At the r²SCAN level, the Mo-Fe-Pt compound MoFePt4 (space group C2/m) shows an elastic constant (C46) of -37.1 GPa.